Calculated properties

crystal	space group	system	functional	electronic specific heat coefficient [mJ/(mol K²)]	measured
CaSr2RhO5	Immm	-	PBEsol+DMFT	6.462	-
SrRu2O6	P-31m	+0.75% biaxial strain in the (11-20) plane	PBEsol+DMFT	9.675	-
ruthenium(III) iodide (RuI3)	R-3	-	PBEsol+DMFT	22.288	-
PtNi	Pmmn	-2% uniaxial strain along [001]	PBEsol+DMFT	18.528	unstrained Pt0.5Ni0.5 (alloy, disordered fcc, Fm-3m): Sommerfeld coefficient = 12.81 mJ/(mol K²) (polycrystal, disordered, low-temperature specific heat)
HfCuIr₂Co₂Al₂	P-4m2	-	PBEsol+DMFT	8.968	-
Cr₇Ir	P4/mmm	-	PBEsol+DMFT	32.264	-
FeCuGe	Cmcm	-	PBEsol+DMFT	23.031	-
titanium (Ti)	P6/mmm	-	PBEsol+DMFT	2.300	Ti (P63/mmc): Sommerfeld coefficient = 3.3 mJ/(mol K²) (normal state)
Pd₂Ni₃In₂	C2/m	-	PBEsol+DMFT	18.627	-
cubic Laves phase NbCo₂	-	-	PBEsol+DMFT	14.646	Sommerfeld coefficient = 18.9 mJ/(mol K²) (MgCu2 type)
MoSnS₂Se₂	C2/m	-	PBEsol+DMFT	6.288	-
Ni₆Zn₂N(111) surface	Fm-3m	12.5 Å film	PBEsol+DMFT	17.694	-